ordered Hf₀.₅Ti₀.₅Nb₃ (Cmmm, orthorhombic) by DFT-r2SCAN => volume of the unit cell 293.4 Å³, number of atoms in the cell 16, volume per atom 18.34 Å³
CsNiO₂ (Ima2, orthorhombic) by r2SCAN+rVV10 => volume of the unit cell 276.8 Å³, number of atoms in the cell 16
rhombohedral BiAlO₃ (R3c, rhombohedral) by PET-MAD-S 1.6 (machine-learned potential) => volume of the unit cell (hexagonal axes) 332.2 Å³, number of formula units Z 6
W by LAK => volume of the unit cell 32.33 Å³, number of atoms in the cell 2, volume per atom 16.17 Å³
Nd₂CuO₄ (I4/mmm, tetragonal) by DFT-PBEsol => volume of the unit cell 178.4 Å³, number of atoms in the cell 14
K₆MnF₈ (Fm-3m, cubic) by r2SCAN+U => volume of the unit cell (Z = 4) 1150 Å³, volume per atom 19.16 Å³
RuAg (R-3m, rhombohedral) by DFT-PBEsol => volume of the unit cell (hexagonal axes) 89.01 Å³, number of atoms in the cell 6
SnCu (P4/mmm, tetragonal) by DFT-r2SCAN (remark: doubtful: it relaxed to a cell whose proportions differ from the given one's by over 8%) => volume of the unit cell (Z = 1) 36.91 Å³
RhInO4 (P21/c) by DFT-PBEsol => volume of the unit cell 138.3 Å³, number of formula units Z 2, volume per atom 11.52 Å³
PtAl7 (Fmmm) by DFT-r2SCAN => volume of the unit cell (Z = 4) 491.9 Å³, volume per atom 15.37 Å³
CaBi2O6 (P42/mnm) by DFT-r2SCAN => volume of the unit cell 254.0 Å³, number of atoms in the cell 18, volume per atom 14.11 Å³
CrFeN₂ (P3m1, trigonal) by PET-OMat-S (machine-learned potential) => volume of the unit cell 40.25 Å³, number of formula units Z 1